Task: estimate the r²SCAN result for orthorhombic B4 Ru1 Zr1 (Cmmm, #65).
Answer: nearest neighbours (B–B) 1.69 Å, nearest neighbours (Ru–B) 2.21 Å and nearest neighbours (Zr–B) 2.55 Å